Crystal & Space group & Functional & Conventional cell volume [Å³] & Number of formula units Z \\
\hline
ThBaK₂Te₄ & P2/m, no. 10 & r²SCAN+rVV10 & 320.3 & 1 \\